* CaAu2SiSe4 (I222): MS0 unit cell volume (16 atoms) 440.1 Å³, volume per atom 27.51 Å³
* GaPSe2S2 (C2): HSE06+D3 unit cell volume (Z = 2) 274.7 Å³, volume per atom 22.89 Å³
* D8m pentamolybdenum trisilicide: DFT (PBEsol) unit cell volume (Z = 4) 449.2 Å³
* rhombohedral Sm4Cd2PdPtO12 (R3): DFT (r2SCAN) unit cell volume (hexagonal axes) 807.6 Å³, number of formula units Z 3, volume per atom 13.46 Å³